Simulation summary

## Sr2Al3Ge in Pmm2
AM05 results
volume of the unit cell (6 atoms): 157.4 Å³
volume per atom: 26.24 Å³

## thallium cadmium triiodide in #62
r2SCAN meta-GGA results
conventional cell volume (Z = 4): 753.0 Å³